crystal; space group; case; method; remark; result
tetragonal Cu3PO4; I-42m; -; r2SCAN meta-GGA; -; "onset of interband transitions 0.30 eV; solar absorptance at zero transmittance 87 %; luminous transmittance T_lum for a 10 nm thin film 86 %; hyperbolic bandwidth 0.00 eV; interband ε_2 averaged over 800–2500 nm 1.4"
monoclinic LaY3S6; P21/m; hole transport; r²SCAN + SOC; -; "maximum power factor per unit relaxation time (PF/τ) at 300 K 4.2 ×10¹⁰ W/(m K² s); maximum power factor per unit relaxation time (PF/τ) at 600 K 8.5 ×10¹⁰ W/(m K² s); maximum power factor per unit relaxation time (PF/τ) at 900 K 11 ×10¹⁰ W/(m K² s)"
Ge2MoO6; C2/c; -; r²SCAN+U shifted to the HSE06 gap; -; "computed optical absorption onset relative to E_g 0.28 eV; threshold energy for direct absorption of 10 per micrometer 4.14 eV; direct absorption coefficient at 589 nm 1.5 per μm; ideal solar cell efficiency η (thickness L = 0.5 μm, direct absorption) 16.9 %"
triclinic Al11O15N; P1; nitrogen interstitial; HSE06 hybrid DFT; further charges may be stable; "(+1/0) donor level above the valence band 2.61 eV; (+1/0) donor level below the conduction band 3.35 eV"